Calculated properties

RbCr5S8 (#12) | r2SCAN | RMS atomic displacement (S, a axis, 298 K) 0.080 angstrom | rms displacement of S along the b axis at 298 K 0.076 angstrom | root-mean-square displacement of sulfur along the c axis at 298 K 0.083 angstrom
ZrMo2O8 (C2/c), electrons | r²SCAN+SOC | thermopower at 900 K for a doping level of 1e+18 cm⁻³ -764 μV K⁻¹ | thermopower at 900 K for a doping level of 1e+19 cm⁻³ -565 μV K⁻¹ | thermopower at 900 K for a doping level of 1e+20 cm⁻³ -369 μV K⁻¹ | thermopower at 900 K for a doping level of 1e+21 cm⁻³ -184 μV K⁻¹
Sr2RhPd3Sn4 (#115) | r2SCAN | reflectivity at 450 nm 47 % | reflectivity at 550 nm 60 % | reflectivity at 633 nm 67 % | reflectivity at 650 nm 68 %
Cs2H2FCl3 (#42), -1.2% axial strain in the [100] direction | r2SCAN (remark: without LO-TO splitting) | highest-frequency Γ mode without LO–TO splitting 2830 cm^-1
AgZnSbO4 (#82) | r2SCAN | volume 16.7 Å³ per atom
Sc6SiP2S3 (#12) | r2SCAN | DOS at the Fermi level 0.29 per eV per atom
Mo4ZnGaC2 (P-6m2) | r2SCAN | volume 13.2 Å³ per atom
K2CaZrS4 (#10) | PET-OMat-S (machine-learned potential) | lowest Γ-point phonon frequency excluding acoustic modes (imaginary reported as negative) 46.96 cm^-1